Formula  Symmetry  Theory  Remark  Magnetic moment [μB/formula unit]
Gd2Fe12P7  Pm  r2SCAN  the magnetic order is undecided  9.43